{"formula": "Cu2InAlTe4", "sg": "I-42m, #121", "case": "at 300 K", "xc": "r2SCAN+rVV10", "cubic forces at classical thermal displacements percent of harmonic": 21, "four phonon percent of heat carrying phonons scattering": 17, "tunnelling percent of conductivity": 1}
{"formula": "Y3CuGeS7", "sg": "P63, #173", "case": "at 600 K", "xc": "r2SCAN meta-GGA", "cubic forces at classical thermal displacements percent of harmonic": 25, "four phonon percent of heat carrying phonons scattering": 13, "tunnelling percent of conductivity": 25}